DFT results

With r2SCAN+rVV10 with HSE06 band edges, we obtain for a H-site vacancy in C20H14O2 in #2 (Wyckoff site 2i, x = 0.46, y = 0.85, z = 0.29) a zero phonon line (electron capture at charge +1) of 2.62 eV, a relaxation energy (electron capture at charge +1) of 0.38 eV, a mean phonon energy (electron capture at charge +1) of 88 meV, a classical barrier to nonradiative capture (electron capture at charge +1) of 3.34 eV, an emission peak if radiative (electron capture at charge +1) of 2.25 eV and an emission width at 300 K (electron capture at charge +1) of 0.44 eV.